DFT results

HSE06 predicts that Mo2RuNi [No. 123] has a cell volume (Z = 1) of 53.99 Å³. PBEsol predicts that SnHf2TiO8 [No. 156] has a cell volume of 336.8 Å³, a number of atoms in the cell of 12 and a volume per atom of 28.07 Å³.